Calculated properties

| crystal | symmetry | method | result |
|---|---|---|---|
| orthorhombic V2MoZn | #71 | MACE-MPA-0 (machine-learned potential) | volume of the unit cell 110.2 Å³; number of atoms in the cell 8 |
| orthorhombic NbInSn | #70 | r²SCAN | unit cell volume 1112 Å³; number of formula units Z 16 |
| hexagonal IrPb | #194 | r²SCAN | volume of the unit cell (4 atoms) 84.41 Å³; volume per atom 21.10 Å³ |
| Hf3AuAl3Si2 | P-62m | r²SCAN | unit cell volume (Z = 1) 152.1 Å³ |
| orthorhombic Li2Bi2Se3S | #44 | LDA | unit cell volume 359.6 Å³; number of atoms in the cell 16 |
| rhombohedral KNN | #160 | r²SCAN | cell volume (hexagonal axes) 381.9 Å³; number of atoms in the cell 30; volume per atom 12.73 Å³ |
| rock-salt sodium fluoride | #225 | PBE | unit cell volume (Z = 4) 103.3 Å³ |
| tetragonal La2PdO4 | #130 | r²SCAN | cell volume V (Z = 4) 450.8 Å³ |
| Mg3CdSn2O8 | Pm | SevenNet-l3i5 (machine-learned potential) | unit cell volume 168.8 Å³; number of formula units Z 1 |
| Ga4BAs5 | R3m | PBE | cell volume (hexagonal axes) 661.9 Å³; number of atoms in the cell 30 |
| tetragonal KPb7Mo8O32 | #81 | r²SCAN | unit cell volume 713.8 Å³; number of atoms in the cell 48 |
| orthorhombic RbNb2O4 | #25 | r²SCAN | cell volume V 213.8 Å³; number of formula units Z 2 |
| trigonal CuPd | #156 | rev-vdW-DF2 | cell volume V 54.89 Å³; number of formula units Z 2 |
| CoRh2Te6 | C2/m | r²SCAN+rVV10 | unit cell volume (18 atoms) 424.1 Å³ |
| w-boron nitride | - | r²SCAN | unit cell volume 23.60 Å³; number of formula units Z 2 |
| TlFeCrO5 | Ima2 | r²SCAN+U | cell volume (Z = 4) 556.5 Å³ |
| monoclinic Bi4Sb2Se9 | #8 | PET-OMAD-S+D3(BJ) (machine-learned potential) | unit cell volume (Z = 2) 779.9 Å³ |
| orthorhombic LuThNi10 | #47 | r²SCAN | unit cell volume (Z = 1) 160.0 Å³ |
| trigonal HfTiInN | #164 | MACE-MPA-0 (machine-learned potential) | volume of the conventional unit cell (8 atoms) 125.8 Å³ |
| Hf3ScAg4 | I4mm | PBEsol | cell volume 302.3 Å³; number of atoms in the cell 16 |
| tetragonal gold(I) iodide | #138 | PBE+D3 | volume of the conventional unit cell (8 atoms) 258.7 Å³ |
| BaGa2UBr8 | P2/m | r²SCAN+U | unit cell volume 468.1 Å³; number of formula units Z 1 |
| Mn5Co3 | Cmmm | r²SCAN | conventional cell volume 195.8 Å³; number of formula units Z 2 |
| SrSnSe2 | R-3m | LDA | unit cell volume (hexagonal axes) 332.8 Å³; number of formula units Z 3 |
| YGaCO | R-3m | SOGGA | unit cell volume (hexagonal axes, 24 atoms) 320.1 Å³ |
| tetragonal BiOBr | P4/nmm | r²SCAN | cell volume 131.6 Å³; number of atoms in the cell 6 |
| tetragonal Fe8Ge2Si9 | #116 | r²SCAN | unit cell volume 961.4 Å³; number of formula units Z 4 |
| Y7Cu16TiO32 | P1 | r²SCAN+U | cell volume V 598.1 Å³; number of formula units Z 1 |
| LaSc2In3 | P4/mmm | MACE-MPA-0 (machine-learned potential) | cell volume (6 atoms) 152.0 Å³; volume per atom 25.33 Å³ |
| trigonal NiAuAgIn2 | #156 | PET-OMat-S (machine-learned potential) | cell volume V 97.92 Å³; number of formula units Z 1 |
| Na2BaSiS4 | I-42m | r²SCAN | conventional cell volume 393.9 Å³; number of atoms in the cell 16 |
| trigonal Cd3SSeTe | #156 | PBE | conventional cell volume 183.4 Å³; number of atoms in the cell 6 |